First-principles data

We ran r2SCAN+U on Mg2FeNb2O8 (C2/c) and found that its bulk modulus is 143 GPa.

We ran r²SCAN on Ba2ZnGe2 (C2/m) and found that its volume is 28.4 Å³ per atom.

We ran r²SCAN on Pd5P2 (C2/c) and found that its absorption of a small sphere in water (400 to 700 nm) is 20 μm²/μm³ and its absorption of a small sphere in water (700 to 1350 nm) is 5.6 μm²/μm³.

We ran r²SCAN on Sc4AgAu2Ga (R-3m) and found that its field gradient Vzz (Ag) is -1.19 ×10²¹ V/m², its field gradient's asymmetry (Ag) is 0.00 and its field gradient Vzz (Ga) is -0.03 ×10²¹ V/m².

When TbPd2Ga (Pnma) is calculated with r²SCAN, the bulk modulus is 119 GPa.

We ran r2SCAN+U on Ca2AlMoO5 (Cc) and found that its bulk modulus is 132 GPa.

When LiCdPSe4 (I-4) is calculated with PET-OMat-S (machine-learned potential) (remark: without LO-TO splitting), the highest zone-center phonon is 410 cm⁻¹.

When C14H28N2O4 (P-1) is calculated with r2SCAN+rVV10, the elastic constant (C45) is 0.7 GPa, the elastic constant (C46) is -1.5 GPa and the elastic constant (C56) is 3.1 GPa.

We ran r²SCAN on PtZn3 (I4/mmm) and found that its plasma energy (a) is 7.5 eV and its plasma energy (c) is 5.2 eV.

When N on O's site in Sr3GeO5 (P4/ncc) (site 16g at 0.08 0.66 0.4, in the growth that favours it most) is calculated with r2SCAN with HSE06 band edges, the formation energy with Fermi level at valence band top (charge +1) is 1.75 eV, the formation energy with Fermi level at valence band top (charge 0) is 2.48 eV and the formation energy with Fermi level at valence band top (charge -1) is 3.95 eV.

We ran r2SCAN+U+rVV10 on CsTiSnCl6 (C2) and found that its energy above hull is 62 meV/atom, its density is 2.95 g/cm³ and its formation energy with spin-orbit coupling is -1.725 eV/atom.

When Ta3PdAg (I4mm) is calculated with r²SCAN, the states at Fermi level with spin-orbit coupling is 0.55 per eV per atom.